Calculated properties

r2SCAN+U predicts that CaSc₂VO₆ (space group P1, No. 1) has a magnetization M of 0.10 μ_B/atom.
r2SCAN predicts that V₅SiC₂ (space group I4/mcm, No. 140) has a magnetization M of 0.00 μ_B/atom.
r2SCAN gives MAX-phase Cr₂GaN a magnetization M of 0.00 μ_B/atom.
r2SCAN+U predicts that Li3CrF6 (space group C2/c) has a magnetization M of 0.30 μ_B/atom.
r2SCAN predicts that BaPt₃Au₂ (space group P6/mmm, No. 191) has a magnetization M of 0.00 μ_B/atom.
r2SCAN gives Cu₂Cr₃HfSe₈ (space group R3̄m, No. 166) a magnetization M of 0.60 μ_B/atom.
r2SCANh predicts that Bi₈Ir₇SbO₃₂ (space group P1, No. 1) (remark: the magnetic order is undecided) has a magnetization M of 0.04 μ_B/atom.
PBEsol+SOC predicts that V6NiBi2 (space group P-62m) (on the lattice of Ti6NiBi2) has a magnetization M of 0.02 μ_B/atom.
r2SCAN gives GdMn3V4O12 (space group Im-3) (remark: the magnetic order is undecided) a magnetization M of 0.65 μ_B/atom.
r2SCAN+rVV10 predicts that LiCrP₂S₆ (space group C2/c, No. 15) has a magnetization M of 0.00 μ_B/atom.
r2SCAN+rVV10 predicts that Cu₂PO₄ (space group C2/c, No. 15) has a magnetization M of 0.00 μ_B/atom.
HSE06 gives Mo₂IrO₆ (space group P3̄m1, No. 164) (pressurized to 10 GPa) (remark: not the ground state) a magnetization M of 0.43 μ_B/atom.
r2SCAN gives Na₂Ru₂O₇ (space group C2/m, No. 12) a magnetization M of 0.00 μ_B/atom.
PBEsol predicts that Ti₂FeIr₂PdAl₂ (space group P4̄m2, No. 115) has a magnetization M of 0.07 μ_B/atom.
r2SCAN predicts that TlGaTe₂ (space group I4/mcm, No. 140) has a magnetization M of 0.00 μ_B/atom.
r2SCAN predicts that MgRuTaO₆ (space group P4₂nm, No. 102) has a magnetization M of 0.00 μ_B/atom.
r2SCAN+rVV10 gives HgGa₂Se₂S₂ (space group P4̄m2, No. 115) a magnetization M of 0.00 μ_B/atom.
r2SCAN predicts that Mn2CoNi12 (space group C2/m) has a magnetization M of 1.16 μ_B/atom.
r2SCAN+U predicts that Rb2CuPu3O12 (space group P-1) has a magnetization M of 0.17 μ_B/atom.
r2SCAN predicts that Rb₂KMgF₆ (space group I4/m, No. 87) has a magnetization M of 0.10 μ_B/atom.
HSE06 gives HNiOCl (space group Cm, No. 8) (↑↑ spin arrangement) a magnetization M of 0.50 μ_B/atom.
r2SCAN+rVV10 gives Ba₂CuCl₆ (space group P2₁/c, No. 14) a magnetization M of 0.11 μ_B/atom.
r2SCAN predicts that ZrTaO₄ (space group I4₁md, No. 109) has a magnetization M of 0.00 μ_B/atom.
r2SCAN+rVV10 gives C₂₂H₂₂MnN₈O₆S₂ (space group P1̄, No. 2) a magnetization M of 0.08 μ_B/atom.